At the HSE level, In4Al2P5As (P3m1, No. 156) (+1.6% isotropic strain within the (0001) plane) shows a strain normal to the (0001) plane of -0.847 %.

According to r²SCAN, Ca2LaNbO6 (R3, No. 146) (-1% isotropic strain within the (0001) plane) has a strain normal to the (0001) plane of 1.062 %.